First-principles data

Formula, Space group, System, Method, Remark, Result
AlN, P42/mnm, interstitial Al, r²SCAN with HSE06 band edges, -, ZPL for capture of a valence-band hole (initial charge state +2) 3.75 eV; Franck–Condon shift for hole capture at charge +2 1.46 eV; average phonon energy for hole capture in charge state +2 67 meV; lower bound on the Huang–Rhys factor S for hole capture in charge state +2 21.7; classical NMP hole-capture barrier (initial charge state +2) 0.90 eV; peak photon energy emitted if hole capture by the +2 charge state is radiative 2.29 eV
BaTiO3, Amm2, interstitial Ti, r²SCAN with HSE06 band edges, "further charges may be stable; By its imaginary polar vibration the perfect crystal would distort at 0 K, and these numbers are for the undistorted form", ZPL for capture of a valence-band hole (initial charge state +3) 2.37 eV; Franck–Condon shift for hole capture at charge +3 0.69 eV; peak photon energy emitted if hole capture by the +3 charge state is radiative 1.67 eV; full width at half maximum of the emission band at room temperature for hole capture at charge +3 0.56 eV
GeAt4O12, P-1, "Ge on At's site, site 2i at 0.01 0.72 0.33", r²SCAN with HSE06 band edges, -, ZPL for capture of a valence-band hole (initial charge state -2) 2.23 eV; Franck–Condon shift for hole capture at charge -2 1.23 eV; average phonon energy for hole capture in charge state -2 32 meV; classical NMP hole-capture barrier (initial charge state -2) 0.20 eV; peak photon energy emitted if hole capture by the -2 charge state is radiative 0.99 eV; full width at half maximum of the emission band at room temperature for hole capture at charge -2 0.63 eV
MoSeS, #187, vacancy on the S sublattice, r²SCAN+rVV10 with HSE06 band edges, -, ZPL for capture of a valence-band hole (initial charge state -1) 0.77 eV; Franck–Condon shift for hole capture at charge -1 0.07 eV; peak photon energy emitted if hole capture by the -1 charge state is radiative 0.70 eV; full width at half maximum of the emission band at room temperature for hole capture at charge -1 0.14 eV